DFT results

[DFT-LDA] HgCu2GeTe2SSe [No. 8], under uniaxial strain of +1.2% in the [001] direction: atomic volume = 24.1 Å³/atom